tetragonal Ti3Mo2 [No. 139] by LDA => density of states within about 0.2 eV of the Fermi level 1.567 states/eV per atom
delta-AuSn [No. 194], -0.75% uniaxial strain along [0001] by HSE06 => density of states within about 0.2 eV of the Fermi level 0.290 states/eV per atom, mean Fermi velocity 13.18 10⁵ m/s
Ti7Rh [Immm], (100) surface, 4.6 Å film by r2SCAN => density of states within about 0.2 eV of the Fermi level 1.539 states/eV per atom
rhombohedral PdAu2Zn2 [No. 166] by HSE06 => density of states within about 0.2 eV of the Fermi level 0.186 states/eV per atom, shear modulus (Hill average) 44.62 GPa, Young's modulus (Hill average) 120.3 GPa, elastic constant C11 222.6 GPa, elastic constant C12 116.3 GPa, elastic constant C13 90.24 GPa
VTaGe4 [C2/m], at 10 GPa by r2SCAN => density of states within about 0.2 eV of the Fermi level 0.311 states/eV per atom
trigonal TaNbV2C2 [No. 156] by r²SCAN-L => density of states within about 0.2 eV of the Fermi level 0.402 states/eV per atom
cubic TiCu5 [No. 216] by PBEsol => density of states within about 0.2 eV of the Fermi level 0.705 states/eV per atom, shear modulus (Hill average) 69.68 GPa, Young's modulus (Hill average) 182.8 GPa, elastic constant C11 238.2 GPa, elastic constant C12 123.1 GPa, elastic constant C44 79.17 GPa
trigonal HfTi2Te6 [No. 162], +1.2% biaxial strain in the (0001) plane by rev-vdW-DF2 (remark: doubtful: the average over energy may be far from the value at the Fermi level itself, and can even change the other way) => density of states within about 0.2 eV of the Fermi level 0.483 states/eV per atom
monoclinic ScPS2 [No. 15] by OFR2 => density of states within about 0.2 eV of the Fermi level 0.413 states/eV per atom
orthorhombic Nb2In [No. 63] by r2SCAN => density of states within about 0.2 eV of the Fermi level 0.596 states/eV per atom
Mn2CoGe [F-43m], +1.5% shear strain between [110] and [001] by LDA (remark: doubtful) => density of states within about 0.2 eV of the Fermi level 1.034 states/eV per atom, mean Fermi velocity 1.141 10⁵ m/s, spin polarisation near the Fermi level 75.90 %, largest spin moment on one atom 2.919 μB
cubic Li3Sn [No. 225] by TM => density of states within about 0.2 eV of the Fermi level 0.312 states/eV per atom, mean Fermi velocity 8.398 10⁵ m/s
rhombohedral Cd5S2Se2Te [No. 160] by HSE06 => density of states within about 0.2 eV of the Fermi level 0.089 states/eV per atom
RuPd4IrSi3 [Amm2] by N12 => density of states within about 0.2 eV of the Fermi level 0.613 states/eV per atom
orthorhombic MoNi [No. 51] by vdW-DF3-opt1 => density of states within about 0.2 eV of the Fermi level 0.871 states/eV per atom, mean Fermi velocity 3.487 10⁵ m/s
tetragonal CrCu3As2 [No. 115] by r²SCAN+rVV10 => density of states within about 0.2 eV of the Fermi level 0.451 states/eV per atom, spin polarisation near the Fermi level 51.11 %, largest spin moment on one atom 2.669 μB
BaIn4Sb2 [C2/m] by AM05 => density of states within about 0.2 eV of the Fermi level 0.307 states/eV per atom
cubic ordered Zr0.5Ti0.5W2 [No. 216] by LDA => density of states within about 0.2 eV of the Fermi level 0.468 states/eV per atom
YbPd2Si, (010) film, about 10 Å thick by r2SCAN (remark: doubtful: the average over energy may be far from the value at the Fermi level itself, and can even change the other way) => density of states within about 0.2 eV of the Fermi level 2.556 states/eV per atom
TiSe2 [R3m] by r²SCAN+D3(BJ) => density of states within about 0.2 eV of the Fermi level 0.506 states/eV per atom, mean Fermi velocity 1.374 10⁵ m/s
tetragonal TiMo2Al2 [No. 127] by HSEsol+SOC => density of states within about 0.2 eV of the Fermi level 0.153 states/eV per atom
orthorhombic Ti2CN [No. 51] by PBEsol => density of states within about 0.2 eV of the Fermi level 0.417 states/eV per atom
rhombohedral Ta2W5 [No. 166] by r2SCAN => density of states within about 0.2 eV of the Fermi level 0.360 states/eV per atom
rhombohedral Nb2Cr3Mo [No. 166], -1% biaxial strain in the (0001) plane by LDA => density of states within about 0.2 eV of the Fermi level 1.205 states/eV per atom
hexagonal Sn4AlC2Se [No. 187] by rSCAN => density of states within about 0.2 eV of the Fermi level 0.292 states/eV per atom
tetragonal SrIr4Ga2Ge4(001) surface [No. 121], 4.5 Å film by HISS => density of states within about 0.2 eV of the Fermi level 0.504 states/eV per atom
HfZr3Mo2Si4 [Amm2], +1% biaxial strain in the (001) plane by r²SCAN+SOC => density of states within about 0.2 eV of the Fermi level 0.334 states/eV per atom
B2 PdCu [Pm-3m], -1.5% biaxial strain in the (111) plane, other dimensions held by SCAN => density of states within about 0.2 eV of the Fermi level 0.863 states/eV per atom, mean Fermi velocity 3.394 10⁵ m/s, energy relative to the unstrained cell 11.38 meV/atom, mean in-plane stress, positive in tension -8.128 GPa
orthorhombic Ta5W [No. 65] by HSE06 => density of states within about 0.2 eV of the Fermi level 0.877 states/eV per atom
rhombohedral bismuth diselenide [No. 166] by HSE06+D3(BJ) => density of states within about 0.2 eV of the Fermi level 0.584 states/eV per atom
tetragonal Ti5Cu4Al [No. 123], on the lattice of Ti5Ru4Al by r2SCAN => density of states within about 0.2 eV of the Fermi level 0.653 states/eV per atom, spin polarisation near the Fermi level -6.32 %, largest spin moment on one atom 0.674 μB
tetragonal CaCu2Zn2 [No. 139] by HSE12 => density of states within about 0.2 eV of the Fermi level 0.322 states/eV per atom